DFT results

HAlSe2 (Pnma)
functional: PBE
volume of the conventional unit cell (16 atoms): 347.6 Å³
volume per atom: 21.73 Å³

CaIn2Zn3 (P4/mmm)
functional: PBEsol
conventional cell volume: 125.2 Å³
number of formula units Z: 1

NbO(SeO3)F (C2/c)
functional: r2SCAN+rVV10
conventional cell volume: 757.7 Å³
number of formula units Z: 8
volume per atom: 13.53 Å³

Pt5Sn (P-62m)
functional: PET-OMat-S (machine-learned potential)
cell volume V: 98.44 Å³
number of atoms in the cell: 6

PbGe51 (R3)
functional: r2SCANh
unit cell volume (hexagonal axes, 156 atoms): 3569 Å³

YInTe2 (R3m)
functional: r2SCAN+rVV10
conventional cell volume (hexagonal axes): 404.2 Å³
number of formula units Z: 3

WOsPt (Pnma)
functional: r²SCAN
unit-cell volume (12 atoms): 180.0 Å³

GeTe3 (P4/mmm)
functional: PBEsol
conventional cell volume (Z = 1): 115.6 Å³
volume per atom: 28.91 Å³

Hf2N2Se (P-3m1)
functional: r²SCAN
unit cell volume: 74.30 Å³
number of formula units Z: 1

Zr3O5Cl2 (C2/m)
functional: r²SCAN
volume of the unit cell (Z = 4): 599.2 Å³

CsRbGe2Br6 (P4/mmm)
functional: SevenNet-0 (machine-learned potential)
cell volume: 688.2 Å³
number of atoms in the cell: 20
volume per atom: 34.41 Å³

Ge3C (P-4m2)
functional: GFN1-xTB (tight binding)
unit cell volume: 73.11 Å³
number of atoms in the cell: 4

TiAg (Pm-3m)
functional: PBEsol
cell volume (Z = 1): 33.72 Å³

rutile MgF2 (P42/mnm)
functional: r2SCAN, at 300 K with vibrations
unit cell volume: 66.06 Å³
number of formula units Z: 2
volume per atom: 11.01 Å³

Zr6ZnSb2 (P-62m)
functional: PET-OMAD-S (machine-learned potential)
volume of the unit cell (Z = 1): 191.3 Å³

Be8FeSi4 (C2/m)
functional: PBE
volume of the conventional unit cell (Z = 2): 265.7 Å³
volume per atom: 10.22 Å³

KYNi2P2 (P63/mmc)
functional: r²SCAN
conventional cell volume (12 atoms): 231.5 Å³

MoSn2 (I4/mcm)
functional: PET-OMAD-S (machine-learned potential)
unit cell volume: 243.2 Å³
number of atoms in the cell: 12

Laves phase CsBi2 (Fd-3m)
functional: B3LYP
cell volume V: 1003 Å³
number of atoms in the cell: 24

In (I4/mmm)
functional: PBEsol
cell volume V (2 atoms): 51.11 Å³
volume per atom: 25.55 Å³

In3GaP2As2 (Cm)
functional: PBEsol
volume of the unit cell (16 atoms): 405.5 Å³

Ho2Co12P7 (P-6)
functional: r²SCAN
cell volume: 246.1 Å³
number of atoms in the cell: 21

In2GePo (I-42d)
functional: r2SCAN+rVV10
volume of the conventional unit cell (16 atoms): 537.4 Å³
volume per atom: 33.59 Å³

TiAlIr2Co4 (Pmm2)
functional: PBEsol
unit cell volume (8 atoms): 95.77 Å³